Calculated properties

Ge2Si3C3 (space group P3m1, no. 156) / PBEsol / frequency of the lowest Γ-point optical mode (negative values denote imaginary frequencies) 46.87 1/cm